DFT results

PBEsol gives Ca2ZrSnO6 in Pmm2 a cell volume of 136.6 Å³ and a number of atoms in the cell of 10.
PBEsol predicts that NbSiC2 in P-4m2 has a cell volume of 48.90 Å³, a number of atoms in the cell of 4 and a volume per atom of 12.23 Å³.
r2SCAN predicts that AgRbF<sub>6</sub> in No. 148 has a unit-cell volume (hexagonal axes) of 376.1 Å³ and a number of formula units Z of 3.
r2SCAN predicts that InCdGaF6 in P312 has a cell volume (9 atoms) of 153.5 Å³ and a volume per atom of 17.06 Å³.